- In1 K1 P2 S7 [C2]: DFT (r2SCAN) n(K 3p) per atom summed over filled states 6.0, occupied K 3p band center relative to the valence band maximum -13.15 eV, n(In 5s) per atom summed over filled states 0.9, occupied In 5s band center relative to the valence band maximum -5.93 eV, n(In 5p) per atom summed over filled states 1.5, n(P 3p) per atom summed over filled states 2.8
- Ag7 Mg12 Sr2 [P-6]: DFT (r2SCAN) Fermi-level DOS projected onto Sr 4d orbitals (per eV per Sr atom) 0.87, Fermi-level DOS projected onto Ag 4d orbitals (per eV per Ag atom) 0.028